First-principles data

When Au₂SnBi (R3m, No. 160) is calculated with r2SCAN+rVV10, the Sn-site Vzz is 3.85 ×10²¹ V/m², the EFG asymmetry parameter η at the Sn site is 0.00, the Bi-site Vzz is 1.33 ×10²¹ V/m², the EFG asymmetry parameter η at the Bi site is 0.00, the magnitude of the Bi quadrupole coupling constant is 13.5 MHz and the highest Bi NQR frequency is 2.26 MHz.